Simulation summary

We ran r2SCAN meta-GGA on Ag2GaAlO4 [I-4] and found that its one-dimensional rms displacement of Ag atoms at 298 K is 0.149 Å, its one-dimensional rms displacement of Ga atoms at 298 K is 0.089 Å, its one-dimensional rms displacement of Al atoms at 298 K is 0.087 Å and its one-dimensional rms displacement of O atoms at 298 K is 0.106 Å.